First-principles data

At the PET-MAD-S 1.6 (machine-learned potential) level, GaAl2P3 (P3m1) shows a conventional cell volume of 122.6 Å³, a number of formula units Z of 1 and a volume per atom of 20.43 Å³.

At the WC level, NbMoAuAl5 (Pmm2) shows a conventional cell volume of 124.5 Å³ and a number of formula units Z of 1.